Calculated properties

## MgHfZn2 (space group Pmm2)
DFT-r2SCAN results
density: 7.71 g/cm³
energy above competing phases: 17 meV/atom
cohesive energy: 2.95 eV/atom
states at Fermi level: 0.51 per eV per atom